Simulation summary

1. Rh<sub>2</sub>GdSi (space group #62): r²SCAN unit cell volume (16 atoms) 268.5 Å³, volume per atom 16.78 Å³
2. Cd<sub>2</sub>SSe (space group #166): vdW-DF unit cell volume (hexagonal axes, 12 atoms) 279.4 Å³, volume per atom 23.28 Å³
3. CsSbS2 (space group R3m): r²SCAN unit cell volume (hexagonal axes) 352.6 Å³, number of formula units Z 3
4. SrAl2Se4 (space group Cccm): r²SCAN unit cell volume (28 atoms) 759.1 Å³, volume per atom 27.11 Å³
5. Sc<sub>2</sub>La<sub>8</sub>Sb<sub>2</sub>SeS<sub>3</sub> (space group #12): HISS unit cell volume 961.0 Å³, number of formula units Z 2
6. Ni<sub>2</sub>HfSi<sub>2</sub> (space group #139): PET-OMat-S (machine-learned potential) unit cell volume 135.3 Å³, number of formula units Z 2, volume per atom 13.53 Å³
7. LaAu2AgGa2 (space group P-3m1): r²SCAN unit cell volume (Z = 1) 123.8 Å³
8. Ga<sub>3</sub>In<sub>5</sub>Te<sub>20</sub> (space group #82): r2SCAN+rVV10 unit cell volume 1865 Å³, number of atoms in the cell 56, volume per atom 33.30 Å³
9. Au<sub>2</sub>TiMgSi<sub>2</sub> (space group #187): MACE-MPA-0 (machine-learned potential) unit cell volume 101.4 Å³, number of formula units Z 1, volume per atom 16.90 Å³
10. Sn3Si3C4Ge2 (space group P3m1): r2SCAN+rVV10 unit cell volume 202.6 Å³, number of formula units Z 1
11. Cu<sub>7</sub>AgP<sub>8</sub>N<sub>16</sub> (space group #82): PBEsol unit cell volume (Z = 2) 618.2 Å³
12. ZnRhMg<sub>5</sub> (space group #123): LDA unit cell volume 130.1 Å³, number of formula units Z 1
13. β-ZrNCl: r2SCAN+D4 unit cell volume (hexagonal axes, Z = 6) 315.2 Å³
14. BiHgBa<sub>2</sub>As (space group #36): r2SCAN+rVV10 unit cell volume 706.2 Å³, number of formula units Z 4, volume per atom 35.31 Å³
15. CsTlSc2S4 (space group P-6m2): r²SCAN unit cell volume (8 atoms) 196.2 Å³
16. AuAg (space group Pm-3m): r²SCAN unit cell volume 35.15 Å³, number of formula units Z 1
17. ZrSn4S10 (space group P-3m1): PBE+D3(BJ) unit cell volume 335.4 Å³, number of formula units Z 1, volume per atom 22.36 Å³
18. PdMg<sub>2</sub>Ca<sub>2</sub> (space group #139): r²SCAN unit cell volume 253.7 Å³, number of atoms in the cell 10
19. L12 SnPd<sub>3</sub>: PBEsol unit cell volume (Z = 1) 62.79 Å³, volume per atom 15.70 Å³
20. 18R-ZnS (space group R3m): PBEsol unit cell volume (hexagonal axes) 690.4 Å³, number of formula units Z 18
21. C5H9Br4FeN2 (space group P21): r2SCAN+rVV10 unit cell volume 608.2 Å³, number of atoms in the cell 42
22. VWTe<sub>4</sub> (space group #35): rev-vdW-DF2 unit cell volume (12 atoms) 303.5 Å³
23. BF<sub>3</sub> (space group #19): r2SCAN+rVV10 unit cell volume 192.5 Å³, number of formula units Z 4, volume per atom 12.03 Å³
24. pyrochlore Ir<sub>2</sub>In<sub>2</sub>O<sub>7</sub>: SevenNet-l3i5 (machine-learned potential) unit cell volume 1032 Å³, number of formula units Z 8, volume per atom 11.73 Å³